Computed values

Crystal & Theory & Energy relative to the starting structure [eV] \\
\hline
Si: the Si(001) surface with 1 C, 2 F and 1 H added, and 1 Si removed, structure f2ffee & PBEsol & -6.93 \\